Calculated properties

According to r2SCAN+rVV10, Nb2SnReSe8 in Cm (remark: doubtful: the average over energy may be far from the value at the Fermi level itself, and can even change the other way) has a D(E) averaged from about 0.4 eV below to about 0.4 eV above E_F of 0.329 states/eV per atom.